First-principles data

r²SCAN gives KSr₂Si₄O₁₀F (P2₁/c, monoclinic) a magnetic moment per formula unit of 0.00 μB. r²SCAN gives Ta2Fe3P (P63/mmc) a magnetic moment per formula unit of 0.00 μB. r²SCAN gives L10 FePt (P4/mmm, tetragonal) a magnetic moment per formula unit of 3.62 μB. r²SCAN predicts that MgCN₂ (I4̄2d, tetragonal) has a magnetic moment per formula unit of 0.00 μB. GGA-PBEsol gives NpSb2 (Cmce) (remark: other calculations of this phase find no net moment) a magnetic moment per formula unit of 3.73 μB. HSE predicts that CdMnSe₂ (cadmium manganese selenide) (Cm, monoclinic) has a magnetic moment per formula unit of 0.00 μB. r2SCAN+rVV10 predicts that NaGd4As3S2 (R-3m) (remark: the magnetic order is undecided) has a magnetic moment per formula unit of 28.0 μB. PBEsol+SOC predicts that LiLa₂FeO₆ (lithium lanthanum iron oxide) (R3̄, rhombohedral) (remark: not the ground state) has a magnetic moment per formula unit of 3.00 μB. r²SCAN predicts that Cs₂ClF (P4/mmm, tetragonal) has a magnetic moment per formula unit of 0.00 μB. r²SCAN gives Cu₂CdZn₃Ga₂S₈ (P1, triclinic) a magnetic moment per formula unit of 0.00 μB. r2SCAN+U gives Cs₄CdNi₃F₁₂ (cesium cadmium nickel fluoride) (R3̄m, rhombohedral) a magnetic moment per formula unit of 0.00 μB. r²SCAN gives Ge2SiC3 (Cmc21) a magnetic moment per formula unit of 0.00 μB. BLYP gives cubic perovskite EuTiO₃ (remark: in its own antiferromagnetic order) a magnetic moment per formula unit of 0.00 μB. r²SCAN predicts that In₅Os(BO₃)₆ (P1̄, triclinic) (remark: the magnetic order is undecided) has a magnetic moment per formula unit of 1.00 μB. mBEEF gives Co3Ni (P-6m2) a magnetic moment per formula unit of 5.91 μB. r²SCAN predicts that CdGeO₃ (I4̄2d, tetragonal) has a magnetic moment per formula unit of 0.00 μB.